{"compound": "monoclinic Fe4 Mg1 O5", "space_group": "C2/m", "method": "r²SCAN+U", "volume [Å³/atom]": 10.1}
{"compound": "monoclinic Ag1 O8 V3", "space_group": "P21/m", "system": "negative charge carriers (e⁻)", "method": "r²SCAN + spin-orbit coupling", "remark": "The undoped crystal's own electrons and holes change the coefficient by 10 μV/K or more up to 10¹⁸ per cm³ at 600 K and up to 10¹⁹ at 900 K, and the second set's often at heavier doping and lower temperature too. Those values hang on the gap, and on giving electrons and holes the same relaxation time. r2SCAN usually makes a gap too narrow. HSE06 gives these bands a gap of 2.04 eV", "Seebeck coefficient at 300 K (doping 1e+18 per cm³) [μV/K]": -686, "Seebeck coefficient at 300 K (doping 1e+19 per cm³) [μV/K]": -487, "Seebeck coefficient at 300 K (doping 1e+20 per cm³) [μV/K]": -290, "Seebeck coefficient at 300 K (doping 1e+21 per cm³) [μV/K]": -105}
{"compound": "cubic Mo1 Pt3", "space_group": "Pm-3m", "method": "DFT-PBEsol", "volume [Å³/atom]": 15.1}
{"compound": "trigonal Ac1 In1 O6 Pu1", "space_group": "P-31c", "method": "r²SCAN+U", "energy above hull [meV/atom]": 108, "density [g/cm³]": 7.82}
{"compound": "orthorhombic Ca1 Fe1 O1 Se1(0 1 3) surface", "space_group": "Pnma", "system": "O termination above Fe", "method": "DFT (r2SCAN)", "outer atoms move out from slab middle (O) [Å]": -0.37}
{"compound": "orthorhombic B12 Mg1 Si2", "space_group": "Pnma", "system": "Sb substitutional on Si, site 4c at 0.42 0.25 0.1, in the growth that favours it most", "method": "r²SCAN with HSE06 band edges", "remark": "further charges may be stable", "formation energy with Fermi level in mid gap [eV]": 0.93}
{"compound": "tetragonal Ba4 Mo1 O12 Os1 Sc1 Zn1", "space_group": "P4/mmm", "method": "r²SCAN+U+rVV10", "largest atomic moment [μB]": 1.29, "magnetisation [T]": 0.00, "lead of parallel spins over the best other order [meV per magnetic atom]": -51}
{"compound": "BiTeI on MgAl2S4", "method": "r²SCAN+rVV10", "binding energy [meV/Å²]": 11.0, "spacing [Å]": 3.62, "interface dipole [eV]": 0.0445}